Calculated properties

r²SCAN gives AlNb2Ni3 in P63/mmc a number of electrons in occupied 4d states per Nb atom of 4.3, a centroid of the occupied Nb 4d PDOS (EF = 0) of -2.28 eV, a number of electrons in occupied 3d states per Ni atom of 8.8, a centroid of the occupied Ni 3d PDOS (EF = 0) of -2.37 eV, a number of electrons in occupied 3p states per Al atom of 2.5 and a centroid of the occupied Al 3p PDOS (EF = 0) of -3.41 eV.
r²SCAN predicts that CoIrSb2Ti2 in Pm has a number of electrons in occupied 5s states per Sb atom of 1.5, a Sb 5s-band center vs. VBM (occupied states) of -10.17 eV, a number of electrons in occupied 5p states per Sb atom of 3.7 and a Sb 5p-band center vs. VBM (occupied states) of -3.69 eV.
r²SCAN predicts that CoGe4La2Ni3 in P-4m2 has a number of electrons in occupied 3d states per Ni atom of 8.9, a centroid of the occupied Ni 3d PDOS (EF = 0) of -1.99 eV, a number of electrons in occupied 4s states per Ge atom of 1.4, a centroid of the occupied Ge 4s PDOS (EF = 0) of -8.87 eV, a number of electrons in occupied 4p states per Ge atom of 3.0 and a centroid of the occupied Ge 4p PDOS (EF = 0) of -3.16 eV.
r²SCAN predicts that Ce2S6U in Immm has a number of electrons in occupied 3p states per S atom of 4.4 and a S 3p-band center vs. VBM (occupied states) of -2.65 eV.